Calculations on La6Ir3P (P21/m) with DFT-r2SCAN yield a cell volume of 582.4 Å³ and a number of atoms in the cell of 20.
With DFT-r2SCAN, we obtain for Cu2GaAlS4 (I-4) a conventional cell volume of 295.6 Å³, a number of atoms in the cell of 16 and a volume per atom of 18.47 Å³.
Calculations on AcLaTl2Se2S2 (P2/m) with MACE-MPA-0 (machine-learned potential) yield a unit cell volume (8 atoms) of 259.8 Å³.
With DFT-PBE, we obtain for alpha-Li$_3$N a cell volume V (Z = 1) of 44.25 Å³ and a volume per atom of 11.06 Å³.
With DFT-r2SCAN, we obtain for Ba2CaMgCd2N2As2 (Cm) a cell volume of 442.8 Å³, a number of atoms in the cell of 20 and a volume per atom of 22.14 Å³.
With r2SCAN+rVV10, we obtain for Li2ZnSe2 (Pmm2) a unit cell volume (30 atoms) of 584.7 Å³.
With DFT-PBE, we obtain for Ag2PdO2 (Immm) a unit cell volume of 142.8 Å³ and a number of formula units Z of 2.
Calculations on VSeSN$_3$Cl$_2$ (P-1) with rev-vdW-DF2 yield a unit cell volume (16 atoms) of 300.3 Å³.